First-principles data

Task: estimate the DFT-r2SCAN result for a lanthanum substitutional on scandium (LaSc) in ScMn<sub>2</sub>Ga<sub>4</sub> in I4/mmm (1-in-4 replacement).
Answer: electronic DOS in a window of about ±0.4 eV centered on the Fermi energy 0.516 states/eV per atom, spin polarization around the Fermi energy -15.72 %, total spin moment per cell 21 Bohr magnetons and max. atomic spin moment m<sub>s</sub> 3.072 Bohr magnetons